Calculations on FrTiCl3 in C2/m with r2SCAN+U+rVV10 yield a Pugh's ductility index (B/G) of 2.04, a longitudinal wave velocity of 2.74 km s⁻¹, a speed of sound (transverse waves) of 1.50 km s⁻¹, a Debye-averaged speed of sound of 1.67 km s⁻¹, a Debye temperature (ΘD) of 162 K and a κ_min of 0.34 W/m·K.
Calculations on TlErCr2O8 in P-3m1 with DFT (r2SCAN) yield a mean Bader charge on thallium atoms of 0.91 e, a mean Bader charge on erbium atoms of 2.30 e, a mean Bader charge on chromium atoms of 2.22 e and a mean Bader charge on oxygen atoms of -0.96 e.
Calculations on CdPo in F-43m with r2SCAN+rVV10 yield a shear modulus of elasticity of 10.9 GPa, a Young's modulus of 29.8 GPa, a Poisson's ratio ν of 0.37, a D_calc of 7.08 g cm⁻³, a bulk modulus under hydrostatic loading of 37.4 GPa and an elastic anisotropy (universal index) of 1.1. As measured, it has a density of 7.2 g/cm³ (sphalerite).
Calculations on H_i in Rb2PtCl6 in Fm-3m (at the chemical potential limit most favorable to the defect) with r2SCAN+rVV10 with HSE06 band edges yield an energy of formation for net charge +1 with the electron chemical potential at the VBM of -0.39 eV, an energy of formation for net charge 0 with the electron chemical potential at the VBM of 0.98 eV and an energy of formation for net charge -1 with the electron chemical potential at the VBM of 3.85 eV.